| Crystal | Symmetry | Method | n(Ni 3d) per atom summed over filled states | E$_F$-referenced center of mass of the occupied Ni 3d partial DOS [eV] | n(Au 5d) per atom summed over filled states | E$_F$-referenced center of mass of the occupied Au 5d partial DOS [eV] | n(Zn 3d) per atom summed over filled states | E$_F$-referenced center of mass of the occupied Zn 3d partial DOS [eV] |
|---|---|---|---|---|---|---|---|---|
| Au1 Ni1 Zn2 | I4/mmm | r2SCAN | 9.1 | -1.66 | 9.7 | -5.68 | 10 | -7.88 |